Compound & Space group & Theory & Cell volume V [Å³] & Number of formula units Z \\
\hline
SnCd2S3 & I4/mmm, no. 139 & PBE & 264.4 & 2 \\